Simulation summary

| formula | space group | system | method | result |
|---|---|---|---|---|
| tellurobismuthite (bismuth telluride) | - | +3% uniaxial strain along [11-20] | rev-vdW-DF2 | strain energy per atom 4.268 meV per atom; tension-positive uniaxial stress 1.254 GPa |
| W₂Ru₅ | R3̄m | +2.4% biaxial strain in the (0001) plane, other dimensions held | PET-OMat-S (machine-learned potential) | strain energy per atom 31.90 meV per atom; average of the two in-plane principal stresses (tension taken as positive) 13.74 GPa |
| HfSn₂O₆ | P3̄1m | +2.4% uniaxial strain along [0001] | GGA-PBEsol | strain energy per atom 3.241 meV per atom; tension-positive uniaxial stress 3.631 GPa |
| La2BiTe | Cmme | +1.5% biaxial strain in the (001) plane | PET-OMat-S (machine-learned potential) | strain energy per atom 4.025 meV per atom; average of the two in-plane principal stresses (tension taken as positive) 1.190 GPa |
| beta-lead dioxide | - | +1.2% biaxial strain in the (100) plane | r²SCAN | strain energy per atom 1.940 meV per atom; average of the two in-plane principal stresses (tension taken as positive) 1.857 GPa |
| alpha-silicon nitride | P31c | +1.8% shear strain between [0001] and [11-20] | GFN1-xTB (tight binding) | strain energy per atom 0.951 meV per atom; tangential stress 1.479 GPa |
| MgAg2SnS4 | P-42m | -2% biaxial strain in the (001) plane | r2SCAN+D3(BJ)-ATM | strain energy per atom 3.086 meV per atom; average of the two in-plane principal stresses (tension taken as positive) -1.055 GPa |
| Al5P3As2 | R3m | -2.4% biaxial strain in the (0001) plane | PET-OMat-S (machine-learned potential) | strain energy per atom 14.06 meV per atom; average of the two in-plane principal stresses (tension taken as positive) -4.405 GPa |
| Cd₃ZnS₃Te | P3m1 | -1.5% biaxial strain in the (0001) plane | DFT-LDA | strain energy per atom 3.388 meV per atom; average of the two in-plane principal stresses (tension taken as positive) -1.473 GPa |